Compound	Symmetry	Functional	Result
2H-WTe2	P6_3/mmc, hexagonal	rev-vdW-DF2	volume of the conventional unit cell 152.8 Å³; number of formula units Z 2
tetragonal Ca5Ge3H	I4/mcm, tetragonal	PBE+D3(BJ)	volume of the unit cell 856.8 Å³; number of formula units Z 4